DFT results

r²SCAN run on Ba12Pd6Bi [Im-3] finished: energy above hull = 38 meV/atom, cohesive energy = 3.24 eV/atom, states at Fermi level = 0.63 per eV per atom, unenhanced Sommerfeld coefficient = 28.3 mJ/(mol K²), density = 5.56 g/cm³, formation energy with spin-orbit coupling = -0.529 eV/atom
r²SCAN run on Mg3TiPt2 [Fd-3m] finished: energy above hull = 0.0 meV/atom, cohesive energy = 4.31 eV/atom, states at Fermi level = 0.48 per eV per atom, unenhanced Sommerfeld coefficient = 6.78 mJ/(mol K²), density = 7.93 g/cm³, formation energy with spin-orbit coupling = -0.764 eV/atom
r²SCAN run on Ti2FeNiIr2Ga2 [P-4m2] finished: energy above hull = 31 meV/atom, cohesive energy = 5.48 eV/atom, states at Fermi level = 0.45 per eV per atom, unenhanced Sommerfeld coefficient = 8.56 mJ/(mol K²), density = 11.26 g/cm³, formation energy with spin-orbit coupling = -0.649 eV/atom
r²SCAN run on La2Pt3Al4Si [P-4m2] finished: energy above hull = 74 meV/atom, cohesive energy = 5.44 eV/atom, states at Fermi level = 0.54 per eV per atom, unenhanced Sommerfeld coefficient = 12.8 mJ/(mol K²), density = 8.51 g/cm³, formation energy with spin-orbit coupling = -1.042 eV/atom
r2SCAN+U run on Mn4O7F [Pc] finished: energy above hull = 49 meV/atom, states at Fermi level = 0.06 per eV per atom, unenhanced Sommerfeld coefficient = 1.7 mJ/(mol K²), density = 5.06 g/cm³
r²SCAN run on Au5Bi4 [I4/mmm] finished: energy above hull = 108 meV/atom, cohesive energy = 2.82 eV/atom, states at Fermi level = 0.32 per eV per atom, unenhanced Sommerfeld coefficient = 6.75 mJ/(mol K²), density = 14.24 g/cm³, formation energy with spin-orbit coupling = 0.158 eV/atom
r²SCAN run on Sr4Rh3Zn [Pmm2] finished: energy above hull = 34 meV/atom, cohesive energy = 3.41 eV/atom, states at Fermi level = 0.51 per eV per atom, unenhanced Sommerfeld coefficient = 9.60 mJ/(mol K²), density = 5.39 g/cm³
r2SCAN+rVV10 run on BiInS2 [P2] finished: energy above hull = 49 meV/atom, cohesive energy = 3.37 eV/atom, states at Fermi level = 0.13 per eV per atom, unenhanced Sommerfeld coefficient = 1.20 mJ/(mol K²), density = 6.44 g/cm³, formation energy with spin-orbit coupling = -0.523 eV/atom
r²SCAN run on TiV3N4 [Pm-3m] finished: energy above hull = 70 meV/atom, cohesive energy = 6.16 eV/atom, states at Fermi level = 0.49 per eV per atom, unenhanced Sommerfeld coefficient = 9.20 mJ/(mol K²), density = 5.84 g/cm³
r²SCAN run on CeRhAl [Pnma] finished: energy above hull = 0.0 meV/atom, cohesive energy = 5.22 eV/atom, states at Fermi level = 1.11 per eV per atom, unenhanced Sommerfeld coefficient = 7.86 mJ/(mol K²), density = 7.56 g/cm³
r²SCAN run on Zr3Cu4Zn4 [C2/m] finished: energy above hull = 77 meV/atom, cohesive energy = 3.71 eV/atom, states at Fermi level = 0.66 per eV per atom, unenhanced Sommerfeld coefficient = 17.2 mJ/(mol K²), density = 7.67 g/cm³
r²SCAN run on Mg2Pd4Pt2P [I4/mmm] finished: energy above hull = 40 meV/atom, cohesive energy = 4.48 eV/atom, states at Fermi level = 0.40 per eV per atom, unenhanced Sommerfeld coefficient = 8.46 mJ/(mol K²), density = 10.32 g/cm³, formation energy with spin-orbit coupling = -0.624 eV/atom
r²SCAN run on cubic Laves phase EuAl2 finished: energy above hull = 0.0 meV/atom, cohesive energy = 3.56 eV/atom, states at Fermi level = 0.75 per eV per atom, unenhanced Sommerfeld coefficient = 5.31 mJ/(mol K²), density = 5.26 g/cm³ [experiment: density = 5.098 g/cm³ (X-ray density)]
r²SCAN run on Mg14ZrSn [P-6m2] finished: energy above hull = 70 meV/atom, cohesive energy = 2.07 eV/atom, states at Fermi level = 0.42 per eV per atom, unenhanced Sommerfeld coefficient = 15.7 mJ/(mol K²), density = 2.54 g/cm³, formation energy with spin-orbit coupling = -0.013 eV/atom
r²SCAN run on Ta4CuP [P4/mcc] finished: energy above hull = 69 meV/atom, cohesive energy = 6.90 eV/atom, states at Fermi level = 0.68 per eV per atom, unenhanced Sommerfeld coefficient = 9.54 mJ/(mol K²), density = 14.5 g/cm³, formation energy with spin-orbit coupling = -0.386 eV/atom
r²SCAN run on Sc3Pd3Zn2 [P63/mcm] finished: energy above hull = 77 meV/atom, cohesive energy = 4.12 eV/atom, states at Fermi level = 0.83 per eV per atom, unenhanced Sommerfeld coefficient = 15.68 mJ/(mol K²), density = 6.93 g/cm³
r²SCAN run on Sc4Ag3Ga [R-3m] finished: energy above hull = 12 meV/atom, cohesive energy = 3.82 eV/atom, states at Fermi level = 0.71 per eV per atom, unenhanced Sommerfeld coefficient = 13.44 mJ/(mol K²), density = 6.05 g/cm³
r²SCAN run on HoNiGa2 [Cmcm] finished: energy above hull = 0.0 meV/atom, states at Fermi level = 0.36 per eV per atom, unenhanced Sommerfeld coefficient = 3.44 mJ/(mol K²), density = 8.99 g/cm³
r²SCAN run on YRh6P4 [P-6] finished: energy above hull = 47 meV/atom, cohesive energy = 5.56 eV/atom, states at Fermi level = 0.39 per eV per atom, unenhanced Sommerfeld coefficient = 10.1 mJ/(mol K²), density = 8.76 g/cm³
r²SCAN run on VFe2Co [P4/mmm] finished: energy above hull = 82 meV/atom, cohesive energy = 4.77 eV/atom, states at Fermi level = 0.94 per eV per atom, unenhanced Sommerfeld coefficient = 8.84 mJ/(mol K²), density = 7.68 g/cm³
r²SCAN run on RhAu3Zn6 [P2_1/m] finished: energy above hull = 44 meV/atom, cohesive energy = 2.70 eV/atom, states at Fermi level = 0.26 per eV per atom, unenhanced Sommerfeld coefficient = 6.1 mJ/(mol K²), density = 12.04 g/cm³, formation energy with spin-orbit coupling = -0.254 eV/atom
r2SCAN+rVV10 run on LaYSbTe [R3m] finished: energy above hull = 13 meV/atom, cohesive energy = 5.09 eV/atom, states at Fermi level = 0.42 per eV per atom, unenhanced Sommerfeld coefficient = 3.92 mJ/(mol K²), density = 6.25 g/cm³, formation energy with spin-orbit coupling = -1.623 eV/atom
r²SCAN run on Ni8Pd6Cu [P-1] finished: energy above hull = 62 meV/atom, cohesive energy = 4.35 eV/atom, states at Fermi level = 0.87 per eV per atom, unenhanced Sommerfeld coefficient = 30.7 mJ/(mol K²), density = 10.33 g/cm³
r²SCAN run on CePdSi [P6_3/mmc] finished: energy above hull = 17 meV/atom, cohesive energy = 5.18 eV/atom, states at Fermi level = 1.04 per eV per atom, unenhanced Sommerfeld coefficient = 7.35 mJ/(mol K²), density = 7.14 g/cm³